Computed values

Pd₃ScSr₂Sb₄ [P-4m2]; r2SCAN; absorption cross section per unit volume of a small sphere in water from 400 to 700 nm 15 μm²/μm³; absorption cross section per unit volume of a small sphere in water from 700 to 1350 nm 10 μm²/μm³
TaPd2Au6 [C2/m]; r2SCAN; absorption cross section per unit volume of a small sphere in water from 400 to 700 nm 10 μm²/μm³; absorption cross section per unit volume of a small sphere in water from 700 to 1350 nm 4.6 μm²/μm³